Computed values

Compound & Symmetry & System & Theory & Result \\
\hline
ordered Hg$_{0.5}$Cd$_{0.5}$Te(11$\bar{2}$0) surface & R3m & terminated by HgCdTe$_2$ over HgCdTe$_2$, from the bulk band edges & r²SCAN+rVV10 & VBM depth below vacuum 5.21 eV \\
La$_5$Au$_2$N$_2$ & Ima2 & - & r²SCAN+rVV10 & average atomic basin volume of lanthanum from Bader analysis 24.7 Å³; average atomic basin volume of gold from Bader analysis 40.4 Å³; average atomic basin volume of nitrogen from Bader analysis 17.5 Å³ \\
MgInGa$_4$S$_8$ & F$\bar{4}$3m & - & DFT (PBEsol) & frequency of the lowest Γ-point optical mode (negative values denote imaginary frequencies) 66.22 cm-1 \\
Mn$_2$Te$_2$Se & R$\bar{3}$m & - & r²SCAN+rVV10 & L* 68; CIELAB a* (+ red, − green) 3; CIELAB b* (+ yellow, − blue) 9; C*$_{ab}$ 9 \\
ordered Cs$_{0.5}$K$_{0.5}$S & Imm2 & - & DFT (PBEsol) & B$_0$ 14 GPa \\
Fe2Pt & Pnma & - & DFT (r2SCAN) & ρ × λ (worst axis) 14.7 ×10⁻¹⁶ Ω m²; transport spin polarisation 67 % \\
LiCaIrH6 & F-43m & - & DFT (r2SCAN) & Ir 5d electron count per atom (filled states) 8.2; occupied Ir 5d band center relative to the valence band maximum -1.05 eV; H 1s electron count per atom (filled states) 1.3; occupied H 1s band center relative to the valence band maximum -2.13 eV \\
(NH4)2In2B2P4O16(OH)2 & P-1 & - & DFT (r2SCAN) & pressure coefficient of the band gap dE_g/dP 83.4 meV/GPa; calculated band gap volume deformation potential -5.00 eV; calculated logarithmic volume derivative of the minimum direct bandgap -5.00 eV; bulk modulus (K) 60.0 GPa \\